First-principles data

| Crystal | Space group | Method | Result |
|---|---|---|---|
| Mg1 Rh3 Zr2 | No. 123 | DFT-r2SCAN | C11 184 GPa; C12 172 GPa; C13 92.7 GPa; C33 230 GPa; C44 50.1 GPa; C66 70.4 GPa |
| Fe3(PO4)2(OH)2 | P21/c | r²SCAN+U | K$_{0}$ 103 GPa |